Computed values

Crystal & Space group & System & Functional & Remark & Result \\
\hline
Sr₃VO₄N & P2₁/c & - & r2SCAN & - & formation energy from the elements -2.71 eV/atom \\
4H-SiC & P63mc & - & r2SCAN & - & average QTAIM atomic volume of Si 4.3 Å^3; average QTAIM atomic volume of C 16.4 Å^3 \\
Ba₃(BO₃)P & P6₃/mmc & hole carriers & HSE06 + spin-orbit coupling & - & thermoelectric power (TEP) at 900 K with doping of 1e+18 per cubic centimetre 712 uV/K; thermoelectric power (TEP) at 900 K with doping of 1e+19 per cubic centimetre 514 uV/K; thermoelectric power (TEP) at 900 K with doping of 1e+20 per cubic centimetre 314 uV/K \\
Y₂ScInN₄ & Cmmm & (001) biaxial strain, ε = +1.2% & r2SCAN & without LO-TO splitting & ω_max(Γ) 617 1/cm \\
TcP₃(100) on AlGaN₂(010) [wurtzite (10-10)] & - & - & r2SCAN+rVV10 with HSE06 band edges & - & barrier height for holes going from TcP₃ to AlGaN₂ 2.35 eV; barrier height for electrons going from AlGaN₂ to TcP₃ -1.08 eV \\
AlB2-type ThSi₂ & - & V(Th) (q = 0) defect, Si-rich environment, 24 atoms per supercell & PET-MAD-S 1.6 (machine-learned potential) & - & formation enthalpy 1.96 eV \\
cubic Cs₂AgInCl₆ & - & - & r2SCANh & - & theoretical E_g 2.42 eV \\
SrRh₂Ga₂ & Fddd & - & optB88-vdW & doubtful: it includes the strain energy of another functional's geometry & formation energy from the elements -0.67 eV/atom \\
HfZrFe₇ & C2/m & periodic 2/2 multilayer & PBEsol+DMFT & - & largest persistent d-electron local moment in the paramagnet 1.330 μ_B; largest instantaneous d-shell magnetic moment 2.164 μ_B; mass enhancement factor 2.623 \\
KF(100) on K₃OI(100) & - & - & r2SCAN+rVV10 with HSE06 band edges & - & barrier height for holes going from KF to K₃OI -5.14 eV; barrier height for electrons going from K₃OI to KF 0.905 eV \\
Mg₃Ru₂ZnSn₃ & P6̄2m & - & r2SCAN & - & wavelength of the dip in reflectivity 520 nm; reflectance at the local minimum of the reflection spectrum 47 % \\
Hf₂PtAl₃ & P6₃/mmc & - & r2SCAN & metallic, and in good metals electrons carry most of the heat & bulk-to-shear modulus ratio 1.54; longitudinal wave velocity 5.24 km/s; shear-wave speed c_s 3.09 km/s; average sound speed v_avg 3.42 km/s; characteristic Debye temperature Θ 398 K; minimum lattice thermal conductivity κ_min 0.97 W m⁻¹ K⁻¹ \\